CuNbS3 in P21/m, no. 11 was studied in rev-vdW-DF2, where its volume of the unit cell (Z = 2) equals 165.6 Å³.
Rb2Mg2H4ClF in I4/mmm, no. 139 was studied in DFT-LDA, where its unit cell volume (Z = 2) equals 300.5 Å³.
TiMoN2 in P-6m2, no. 187 was studied in DFT (PBEsol), where its volume of the conventional unit cell (4 atoms) equals 38.04 Å³.
Within SevenNet-0 (machine-learned potential), Sr2CaCu3O6 in C2/m, no. 12 is found to have a unit cell volume (Z = 2) of 314.0 Å³.
Within r²SCAN+D3(BJ), gallium orthovanadate (GaVO4) in C2/m, no. 12 is found to have a cell volume V (Z = 4) of 269.4 Å³.
MgCu2I4 in I-42m was studied in PET-MAD-S 1.6 (machine-learned potential), where its unit cell volume (Z = 2) equals 452.8 Å³.
BaNiSi in P213, no. 198 was studied in DFT (PBEsol), where its unit cell volume equals 261.4 Å³ and its number of atoms in the cell equals 12.
ErLu2N3 in P-3m1 was studied in r2SCAN meta-GGA, where its unit-cell volume (Z = 1) equals 81.12 Å³.
In2Al5P7 in I-4m2, no. 119 was studied in DFT (PBEsol), where its conventional cell volume (Z = 2) equals 609.0 Å³.
Within r²SCAN+rVV10, K4Sr2SnP4 in Cc, no. 9 is found to have a cell volume of 1335 Å³ and a number of atoms in the cell of 44.
Within MACE-MPA-0 (machine-learned potential), Sr3CaS4 in Cmmm is found to have a unit cell volume of 427.3 Å³ and a number of formula units Z of 2.
Within DFT (PBEsol), Zr3C2 in R-3m, no. 166 is found to have a conventional cell volume (hexagonal axes) of 228.9 Å³ and a number of formula units Z of 3.